First-principles data

Y₆PdSe₂S₃ [C2/m, #12] was studied in r2SCAN meta-GGA, where its per-atom electron population of the occupied Y(4d) states equals 2.1, its per-atom electron population of the occupied Pd(4d) states equals 9.3, its palladium 4d band centre (filled states only, Fermi level at zero) equals -3.65 eV, its per-atom electron population of the occupied Se(4p) states equals 4.6, its selenium 4p band centre (filled states only, Fermi level at zero) equals -4.95 eV and its per-atom electron population of the occupied S(3p) states equals 4.6.

RbLiFeBr₄ [I-4, #82] was studied in r2SCAN+U+rVV10, where its per-atom electron population of the occupied Rb(4p) states equals 6.0, its band center ε_4p − E_VBM of occupied Rb states equals -9.64 eV, its per-atom electron population of the occupied Fe(3d) states equals 6.2, its band center ε_3d − E_VBM of occupied Fe states equals -3.79 eV, its per-atom electron population of the occupied Br(4p) states equals 5.7 and its band center ε_4p − E_VBM of occupied Br states equals -1.79 eV.

Fr₃Ni₂O₄ [P2₁/m, #11] was studied in r2SCAN+U, where its per-atom electron population of the occupied Ni(3d) states equals 8.3, its band center ε_3d − E_VBM of occupied Ni states equals -2.63 eV, its per-atom electron population of the occupied O(2p) states equals 5.1 and its band center ε_2p − E_VBM of occupied O states equals -2.81 eV.

ZrCoCuSi₂ [I-4m2, #119] was studied in r2SCAN meta-GGA, where its per-atom electron population of the occupied Zr(4d) states equals 3.3, its zirconium 4d band centre (filled states only, Fermi level at zero) equals -2.75 eV, its per-atom electron population of the occupied Co(3d) states equals 8.0, its cobalt 3d band centre (filled states only, Fermi level at zero) equals -2.38 eV, its per-atom electron population of the occupied Cu(3d) states equals 9.7 and its copper 3d band centre (filled states only, Fermi level at zero) equals -4.47 eV.

LiGdSe₂ [R-3m, #166] was studied in r2SCAN meta-GGA, where its per-atom electron population of the occupied Gd(5d) states equals 1.8, its per-atom electron population of the occupied Gd(4f) states equals 7.1, its band center ε_4f − E_VBM of occupied Gd states equals -4.46 eV, its per-atom electron population of the occupied Se(4p) states equals 4.8 and its band center ε_4p − E_VBM of occupied Se states equals -1.78 eV.

Ca2Pd3AlSi4 [P-4m2] was studied in r2SCAN meta-GGA, where its per-atom electron population of the occupied Pd(4d) states equals 9.3, its palladium 4d band centre (filled states only, Fermi level at zero) equals -4.12 eV, its per-atom electron population of the occupied Al(3p) states equals 2.3, its aluminum 3p band centre (filled states only, Fermi level at zero) equals -4.27 eV, its per-atom electron population of the occupied Si(3p) states equals 3.1 and its silicon 3p band centre (filled states only, Fermi level at zero) equals -3.32 eV.

CsRu(NH3)6(ClO4)2Cl2 [R-3] was studied in r2SCAN+rVV10, where its per-atom electron population of the occupied Cs(5p) states equals 6.0, its band center ε_5p − E_VBM of occupied Cs states equals -6.88 eV, its per-atom electron population of the occupied Ru(4d) states equals 6.4, its band center ε_4d − E_VBM of occupied Ru states equals -1.72 eV, its per-atom electron population of the occupied O(2p) states equals 4.7 and its band center ε_2p − E_VBM of occupied O states equals -4.37 eV.

Within r2SCAN meta-GGA, ScPd6Al [P4/mmm] is found to have a per-atom electron population of the occupied Sc(3d) states of 1.7, a scandium 3d band centre (filled states only, Fermi level at zero) of -2.42 eV, a per-atom electron population of the occupied Pd(4d) states of 9.3, a palladium 4d band centre (filled states only, Fermi level at zero) of -2.75 eV, a per-atom electron population of the occupied Al(3p) states of 1.9 and an aluminum 3p band centre (filled states only, Fermi level at zero) of -3.92 eV.